At the r2SCAN+rVV10 level, Rb3Mg2Br7 (#65) shows an electron mass (along a) of 0.33 m_e, an electron mass (along c) of 0.34 m_e and an electron mass (along b) of 0.75 m_e. According to r2SCAN+rVV10, NaOsCl6 (#148) has an electron mass (in the ab plane) of 3.6 m_e and an electron mass (along c) of 3.9 m_e. At the DFT (r2SCAN) level, NaAlAs2O7 (#14) shows an electron mass (at 10° from c) of 0.43 m_e, an electron mass (at 10° from the normal to the bc plane) of 0.48 m_e and an electron mass (along b) of 0.53 m_e. According to r2SCAN+rVV10, C20H11Br2NO2 (#2) has an electron mass (at 8° from b) of 3.0 m_e and an electron mass (at 8° from the normal to the bc plane) of 9.9 m_e.